Fe2TiSi (space group Fm-3m) by r²SCAN, harmonic => upper-to-lower edge frequency ratio of the lowest phonon band gap (r2SCAN, 1 if no gap) 1, r2SCAN zero-point vibrational energy 55.3 meV/atom, DFT (r2SCAN) vibrational entropy at T = 298 K 75.6 J/(mol K)